Simulation summary

r²SCAN+rVV10 run on monoclinic titanium(IV) sulfate (C2/m, #12) finished: electric field gradient V_zz at Ti = 5.72 ×10²¹ V/m², (V_xx − V_yy)/V_zz at the Ti site = 0.75, magnitude of the Ti quadrupole coupling constant = 34.2 MHz, highest ν_NQR(Ti) = 6.89 MHz, electric field gradient V_zz at S = -5.12 ×10²¹ V/m², (V_xx − V_yy)/V_zz at the S site = 0.16
r²SCAN run on G-phase Al16Co7Hf6 finished: electric field gradient V_zz at Hf = 18.7 ×10²¹ V/m², (V_xx − V_yy)/V_zz at the Hf site = 0.00, magnitude of the Hf quadrupole coupling constant = 1523 MHz, highest ν_NQR(Hf) = 326 MHz
HSE06 run on trigonal ordered Mg0.5Hg0.5S (P3m1, #156), native Hg interstitial (Hg_i) (remark: further charges may be stable) finished: (2+/0) CTL above the VBM = 1.48 eV, (2+/0) CTL below the CBM = 0.25 eV
r²SCAN run on orthorhombic CuSc3O (Cmcm, #63) finished: wavenumber shift per unit pressure of the highest-lying mode = 6.3 cm-1/GPa, mode Grüneisen parameter γ(ω_max) = 1.76, minimum Grüneisen coefficient of vibrational modes with wavenumbers of at least 50 cm-1 = 0.83, bulk modulus = 106 GPa